Computed values

1. tetragonal HfNi2Rh (P4/mmm): r²SCAN shear modulus 103 GPa, E 265 GPa, Poisson ratio (ν) 0.29, calculated density 12.3 g/cm^3, bulk modulus 206 GPa, universal anisotropy factor A_U 0.42
2. tetragonal La4PS3 (I4/mmm): r2SCAN+rVV10 width of the hyperbolic frequency range 0.00 eV, average interband ε₂ between 800 and 2500 nm 1.6
3. Tl3Ba2PaS6 (C2/m): r2SCAN+rVV10 band gap pressure coefficient -46.9 meV/GPa, theoretical volumetric deformation potential of the energy gap 1.63 eV, theoretical volume deformation potential of the minimum direct band gap 2.26 eV, bulk modulus 34.8 GPa
4. rhombohedral Rb2NiNp3O12 (R-3m): r²SCAN ΔE_hull 51 meV atom⁻¹, E_coh per atom 5.48 eV/atom, calculated density 6.16 g/cm^3, DFT+SOC formation energy -2.573 eV/atom
5. Y6SbO12 (R-3): r²SCAN square root of the per-axis mean-square displacement (MSD) of Y at 0 K 0.036 Å, square root of the per-axis mean-square displacement (MSD) of Sb at 0 K 0.028 Å, square root of the per-axis mean-square displacement (MSD) of O at 0 K 0.056 Å
6. mullite-type Bi2Al4O9, Al(i): HSE (remark: further charges may be stable) (3+/2+) thermodynamic transition level above the valence band edge 2.82 eV, (3+/2+) thermodynamic transition level below the conduction band edge 1.28 eV, (2+/1+) thermodynamic transition level above the valence band edge 2.83 eV, (2+/1+) thermodynamic transition level below the conduction band edge 1.26 eV
7. K2TaNbO6 (Imm2): GGA-PBEsol electron effective mass m* 0.42 mₑ
8. ScSi on AlN(10-10): r2SCAN with HSE06 band edges (remark: this method failed its lab check) Schottky barrier height for electrons 2.79 eV, Schottky barrier height for holes 2.82 eV